DFT results

ZrTi2O6 (Cm), at 10 GPa by DFT-PBEsol -> lowest optical-branch frequency at the BZ center (negative for an imaginary mode) 124.6 1/cm, ε_∞ (isotropic average) 5.972, n_avg (long-wavelength limit, mean over directions) 2.444
Ga(NO2)(NO3)4 (I-4) by a fit to the RPA's screening (on r2SCAN's bands) -> inverse screening radius 1.40 Å⁻¹
K4NdAc3S8 (R-3m) by r2SCAN+rVV10 -> minimum neodymium–sulfur bond distance d_min 2.90 Å, minimum actinium–sulfur bond distance d_min 2.98 Å, minimum potassium–sulfur bond distance d_min 3.23 Å
BaCu2Bi2 (P4/nmm) by r2SCAN+rVV10 -> average imaginary part of the interband relative permittivity (800–2500 nm) 18
scheelite-type YVO4 (I41/a), Zr on Y's site by r2SCAN with HSE06 band edges (remark: further charges may be stable) -> emission linewidth at 300 K for hole capture by the 0 charge state 0.64 eV
Cs2RbCdF6 (Fm-3m) by DFT-r2SCAN -> average net Bader charge per Cs atom 0.93 e, average net Bader charge per Rb atom 0.91 e, average net Bader charge per Cd atom 1.63 e, average net Bader charge per F atom -0.73 e
Zr3Te2 (I4/mmm), -1.5% biaxial strain in the (001) plane by r2SCAN+D3(BJ) -> cell volume per atom 24.9 Å^3/atom
TiCo3Ga2 (P4/mmm) by DFT-r2SCAN -> Ti 3d orbital occupancy per atom 2.9, occupied Ti 3d band center relative to the Fermi level -2.72 eV, Co 3d orbital occupancy per atom 7.9, occupied Co 3d band center relative to the Fermi level -2.28 eV, Ga 4s orbital occupancy per atom 1.1, occupied Ga 4s band center relative to the Fermi level -7.71 eV